r²SCAN gives TiNbGe (titanium niobium germanide) in P6̄2m a formation enthalpy of -0.62 eV/atom.
MACE-MPA-0 (machine-learned potential) predicts that the Y-Ni-Mn compound YNiMn in Pmma (remark: doubtful: it relaxed to a cell whose proportions differ from the given one's by over 8%) has a formation enthalpy of -0.10 eV/atom.